{"formula": "B3AlN2Sb2", "sg": "P3m1", "xc": "MACE-MPA-0 (machine-learned potential)", "unit cell volume (8 atoms) [Å³]": 104.8, "volume per atom [Å³]": 13.10}